Compound  Space group  System  Theory  Surface electron affinity [eV]
RbCaCO<sub>3</sub>F(11-20) surface  P-6m2, hexagonal  thickness t = 5.1 Å  r2SCAN+D3(BJ)-ATM  1.13